First-principles data

- RuTi2Si (space group P31m): r2SCAN meta-GGA cell volume V (Z = 15) 881.4 Å³, volume per atom 14.69 Å³
- AuIn2 (space group P4/nmm): r2SCAN meta-GGA cell volume V (6 atoms) 138.4 Å³
- Sr3Au2O4 (space group Pnnm): r2SCAN meta-GGA cell volume V (Z = 2) 332.6 Å³, volume per atom 18.48 Å³
- AuCu2Zn (space group I-4m2): r2SCAN meta-GGA cell volume V 108.2 Å³, number of atoms in the cell 8, volume per atom 13.53 Å³
- CsClO2 (space group Cmcm): r2SCAN meta-GGA cell volume V (Z = 4) 369.6 Å³
- In2Ga2PSb3 (space group P3m1): OFR2 cell volume V 233.3 Å³, number of atoms in the cell 8
- YGa2 (space group P6/mmm): BEEF-vdW cell volume V 63.54 Å³, number of formula units Z 1
- SrCa3Ga2 (space group P4mm): HSE06 hybrid DFT cell volume V (6 atoms) 194.2 Å³, volume per atom 32.36 Å³
- SrSb2SnO6 (space group R3): r2SCAN meta-GGA (remark: doubtful) cell volume V (hexagonal axes) 543.7 Å³, number of formula units Z 3
- InYSe2 (space group Amm2): HSEsol cell volume V 186.6 Å³, number of atoms in the cell 8
- Ag3V2 (space group I4/mmm): DFT (PBEsol) cell volume V 151.4 Å³, number of formula units Z 2, volume per atom 15.14 Å³
- AlIn3O6 (space group Cm): r2SCAN meta-GGA cell volume V 243.2 Å³, number of atoms in the cell 20, volume per atom 12.16 Å³
- NbPBr (space group P-6m2): PBE+D3(BJ) cell volume V (6 atoms) 116.0 Å³
- fcc Pd: DFT (PBE) cell volume V (4 atoms) 61.17 Å³
- In8Al (space group I4/mmm): PET-MAD-S 1.6 (machine-learned potential) cell volume V (Z = 2) 449.0 Å³
- Zr19C18O (space group R-3): r2SCAN meta-GGA cell volume V (hexagonal axes) 1485 Å³, number of formula units Z 3
- ZrBaN2 (space group I-42d): mBEEF cell volume V 311.5 Å³, number of atoms in the cell 16, volume per atom 19.47 Å³
- Sc5Ga3 (space group P63/mcm): rev-vdW-DF2 cell volume V 330.7 Å³, number of atoms in the cell 16
- CaTiF6 (space group Fm-3m): PBE0 cell volume V 562.2 Å³, number of atoms in the cell 32
- YRuBi (space group F-43m): SCAN cell volume V (Z = 4) 287.8 Å³
- AlGeAsO6 (space group P42nm): r2SCAN meta-GGA cell volume V 162.7 Å³, number of atoms in the cell 18
- K2BrF (space group P4/mmm): DFT-LDA cell volume V 106.2 Å³, number of atoms in the cell 4
- ordered Ba0.2Sr0.8O (space group C2/m): r2SCAN meta-GGA cell volume V (20 atoms) 359.6 Å³
- TaTiScO6 (space group C2/m): r2SCAN meta-GGA cell volume V (Z = 4) 409.3 Å³, volume per atom 11.37 Å³
- PdSe2 (space group Pnnm): r2SCAN meta-GGA cell volume V (6 atoms) 124.8 Å³, volume per atom 20.80 Å³
- TiGe2 (space group P6222): SevenNet-0 (machine-learned potential) cell volume V 145.1 Å³, number of formula units Z 3
- alumotantite (TaAlO4): PET-MAD-S 1.6 (machine-learned potential) cell volume V (24 atoms) 240.5 Å³
- Ag3Au2Ni4 (space group C2/m): MACE-MPA-0 (machine-learned potential) cell volume V 266.7 Å³, number of atoms in the cell 18
- Al4Ti2Hf (space group I4/mmm): TM cell volume V (14 atoms) 234.4 Å³
- GaPd6Se2 (space group I4mm): r2SCAN meta-GGA cell volume V (18 atoms) 306.9 Å³
- TaVPt4Ni2 (space group C222): PET-OMat-S (machine-learned potential) cell volume V (Z = 2) 229.6 Å³
- NaMg(SO4)F·2H2O (space group P21/m): HSE06 hybrid DFT cell volume V 277.5 Å³, number of formula units Z 2